hexagonal ScAlCO (space group P6_3mc, #186), C on the O site (C_O), at the defect's most favorable μ limit
functional: r2SCAN with HSE06 band edges
remark: further charges may be stable
formation energy with Fermi level at valence band top (charge -1): 3.77 eV
formation energy with Fermi level at valence band top (charge -2): 4.71 eV

trigonal BaSb2O6 (space group P-31m, #162), substitutional N impurity at the O site (N_O), at the defect's most favorable μ limit
functional: r2SCAN with HSE06 band edges
formation energy with Fermi level at valence band top (charge +1): 1.97 eV
formation energy with Fermi level at valence band top (charge 0): 3.40 eV
formation energy with Fermi level at valence band top (charge -1): 6.40 eV

rhombohedral TlLuTe2 (space group R-3m, #166), substitutional Mg impurity at the Lu site (Mg_Lu), at the defect's most favorable μ limit
functional: r2SCAN+rVV10 with HSE06 band edges
remark: Its formation energy is below zero at every Fermi level, so either the crystal takes up this defect in bulk, or a competing phase that would limit it isn't listed
formation energy with Fermi level at valence band top (charge 0): -0.24 eV
formation energy with Fermi level at valence band top (charge -1): -0.23 eV

orthorhombic BaLa2O4 (space group Pnma, #62), H interstitial (H_i), at the defect's most favorable μ limit
functional: r2SCAN with HSE06 band edges
remark: further charges may be stable
formation energy with Fermi level at valence band top (charge +1): -1.95 eV
formation energy with Fermi level at valence band top (charge -1): 4.48 eV

bixbyite Y2O3, substitutional F impurity at the O site (F_O), at the defect's most favorable μ limit
functional: r2SCAN with HSE06 band edges
remark: further charges may be stable
formation energy with Fermi level at valence band top (charge +1): -4.29 eV
formation energy with Fermi level at valence band top (charge -1): 6.32 eV

monoclinic Al2Si2O7 (space group C2/c, #15), O interstitial (O_i), at the defect's most favorable μ limit
functional: r2SCAN with HSE06 band edges
formation energy with Fermi level at valence band top (charge +1): 1.53 eV
formation energy with Fermi level at valence band top (charge 0): 3.24 eV
formation energy with Fermi level at valence band top (charge -1): 6.31 eV
formation energy with Fermi level at valence band top (charge -2): 10.22 eV

rhombohedral ZnAlAsSe (space group R3m, #160), As on the Se site (As_Se), at the defect's most favorable μ limit
functional: r2SCAN with HSE06 band edges
formation energy with Fermi level at valence band top (charge 0): 0.98 eV
formation energy with Fermi level at valence band top (charge -1): 1.21 eV

tetragonal CdZnGe2P4 (space group I-4, #82), substitutional O impurity at the P site (O_P), at the defect's most favorable μ limit
functional: r2SCAN with HSE06 band edges
formation energy with Fermi level at valence band top (charge +1): 1.10 eV
formation energy with Fermi level at valence band top (charge 0): 2.01 eV
formation energy with Fermi level at valence band top (charge -1): 2.93 eV
formation energy with Fermi level at valence band top (charge -2): 5.02 eV
formation energy with Fermi level at valence band top (charge -3): 7.05 eV

orthorhombic MgScGaO4 (space group Imma, #74), Mg on the Sc site (Mg_Sc), at the defect's most favorable μ limit
functional: r2SCAN with HSE06 band edges
remark: further charges may be stable
formation energy with Fermi level at valence band top (charge -1): 2.36 eV

Sr2MgBiSb (space group Cmc21), O on Sb's site, in the growth that favours it most
functional: r2SCAN+rVV10 with HSE06 band edges
formation energy with Fermi level at valence band top (charge +1): 2.15 eV
formation energy with Fermi level at valence band top (charge 0): 2.83 eV
formation energy with Fermi level at valence band top (charge -1): 3.94 eV

orthorhombic BaYCuSe3 (space group Cmcm, #63), substitutional Sm impurity at the Y site (Sm_Y), at the defect's most favorable μ limit
functional: r2SCAN+rVV10 with HSE06 band edges
formation energy with Fermi level at valence band top (charge 0): 0.09 eV

orthorhombic MgB7 (space group Imma, #74), missing Mg atom (V_Mg), 4e site at (0, 0.25, 0.63), most favorable growth conditions for the defect
functional: r2SCAN with HSE06 band edges
formation energy with Fermi level at valence band top (charge 0): 1.20 eV
formation energy with Fermi level at valence band top (charge -1): 1.90 eV
formation energy with Fermi level at valence band top (charge -2): 2.97 eV

rhombohedral Sc6WO12 (space group R-3, #148), missing O atom (V_O), at (0.02, 0.22, 0.39), Wyckoff 18f, defect E_form minimized over allowed chemical potentials
functional: r2SCAN with HSE06 band edges
remark: further charges may be stable
formation energy with Fermi level at valence band top (charge +2): -4.89 eV
formation energy with Fermi level at valence band top (charge +1): -1.15 eV

SrP2 (space group P21/c), Ge on P's site, site 4e at 0.43 0.6 0.28, in the growth that favours it most
functional: r2SCAN with HSE06 band edges
formation energy with Fermi level at valence band top (charge +1): 0.71 eV
formation energy with Fermi level at valence band top (charge 0): 1.00 eV
formation energy with Fermi level at valence band top (charge -1): 1.76 eV

hexagonal Ca3Ge4 (space group P6_3/m, #176), substitutional N impurity at the Ge site (N_Ge), 12i site, fractional coordinates 0.09, 0.35, 0.1, growth regime where this defect forms most readily
functional: r2SCAN with HSE06 band edges
remark: further charges may be stable
formation energy with Fermi level at valence band top (charge +1): 1.56 eV
formation energy with Fermi level at valence band top (charge -1): 2.78 eV

orthorhombic AgCu2PS4 (space group Pmn2_1, #31), Cu interstitial (Cu_i), at the defect's most favorable μ limit
functional: r2SCAN with HSE06 band edges
remark: further charges may be stable
formation energy with Fermi level at valence band top (charge +1): 0.52 eV
formation energy with Fermi level at valence band top (charge -1): 3.90 eV

tetragonal Cd4TeSe2S (space group I-42m, #121), missing Cd atom (V_Cd), at the defect's most favorable μ limit
functional: r2SCAN+rVV10 with HSE06 band edges
formation energy with Fermi level at valence band top (charge -2): 3.64 eV

tetragonal Ga2AlSb3 (space group I-4m2, #119), Ga interstitial (Ga_i), at the defect's most favorable μ limit
functional: r2SCAN+rVV10 with HSE06 band edges
formation energy with Fermi level at valence band top (charge 0): 2.41 eV

rhombohedral CaSn(BO3)2 (space group R-3, #148), substitutional Al impurity at the Sn site (Al_Sn), at the defect's most favorable μ limit
functional: r2SCAN with HSE06 band edges
remark: further charges may be stable
formation energy with Fermi level at valence band top (charge 0): 1.43 eV
formation energy with Fermi level at valence band top (charge -1): 3.22 eV

BeAs2 (space group C2/c), Sn on As's site, site 8f at 0.24 0.31 0.25, in the growth that favours it most
functional: r2SCAN with HSE06 band edges
formation energy with Fermi level at valence band top (charge 0): 1.61 eV
formation energy with Fermi level at valence band top (charge -1): 1.64 eV

CuGa3As2Te2 (space group P-4m2), Si on Ga's site, site 1d at 0 0 0.5, in the growth that favours it most
functional: r2SCAN+rVV10 with HSE06 band edges
formation energy with Fermi level at valence band top (charge +1): 0.23 eV
formation energy with Fermi level at valence band top (charge 0): 1.16 eV
formation energy with Fermi level at valence band top (charge -1): 2.51 eV

CdI2-type ZrSe2, missing Se atom (V_Se), at the defect's most favorable μ limit
functional: r2SCAN+rVV10 with HSE06 band edges
remark: further charges may be stable
formation energy with Fermi level at valence band top (charge +2): 0.46 eV
formation energy with Fermi level at valence band top (charge +1): 1.39 eV
formation energy with Fermi level at valence band top (charge 0): 2.35 eV

BaSr2GaO4F (space group I4/mcm), interstitial H, in the growth that favours it most
functional: r2SCAN with HSE06 band edges
formation energy with Fermi level at valence band top (charge +1): -2.02 eV
formation energy with Fermi level at valence band top (charge -1): 6.24 eV

alpha-GaN, substitutional W impurity at the Ga site (W_Ga), at the defect's most favorable μ limit
functional: r2SCAN with HSE06 band edges
remark: further charges may be stable
formation energy with Fermi level at valence band top (charge +3): -2.63 eV